Simulation summary

formula; space group; functional; result
Na2LiBa3SbBi2; Amm2; WC; conventional cell volume (Z = 2) 621.8 Å³
IrCu8; P-31m; r2SCAN meta-GGA; "cell volume V 106.7 Å³; number of formula units Z 1; volume per atom 11.86 Å³"
Sc5Rh2; C2/c; r2SCAN meta-GGA; "cell volume 590.5 Å³; number of atoms in the cell 28; volume per atom 21.09 Å³"
InMnGaF6; P312; MS2; cell volume V (9 atoms) 150.2 Å³
K2Pt; Fm-3m; r2SCAN+rVV10; volume of the conventional unit cell (12 atoms) 417.6 Å³
Li2TcBr6; R-3; r2SCAN+rVV10; "unit-cell volume (hexagonal axes) 680.1 Å³; number of formula units Z 3"
Na2TaAsO6; R-3; DFT (PBE); "conventional cell volume (hexagonal axes) 328.0 Å³; number of formula units Z 3"
YNiF5; C2/c; r2SCAN meta-GGA; "unit cell volume 397.9 Å³; number of formula units Z 4"
BaAuSb; I41md; PET-MAD-S 1.6 (machine-learned potential); "unit cell volume 377.4 Å³; number of formula units Z 4"
Be3MgSeTe3; R3m; r2SCAN+rVV10; cell volume (hexagonal axes, Z = 3) 563.1 Å³
Ca3EuP2Br2; Pm; DFT (PBEsol); "unit cell volume 211.2 Å³; number of atoms in the cell 8; volume per atom 26.40 Å³"
CaMg8Rh4; I4/mmm; r2SCAN meta-GGA; "unit cell volume (26 atoms) 479.7 Å³; volume per atom 18.45 Å³"
Na3AuO2; Ibam; r2SCAN meta-GGA; "cell volume V 347.3 Å³; number of formula units Z 4"
Sc2Te3; R-3c; HSE06 hybrid DFT; cell volume (hexagonal axes, 30 atoms) 910.0 Å³
TaTi3S8; P-3m1; PBE+D3(BJ); "unit cell volume 217.1 Å³; number of formula units Z 1"
LiVSi2O6 pyroxene; -; DFT (PBE); conventional cell volume (Z = 4) 426.0 Å³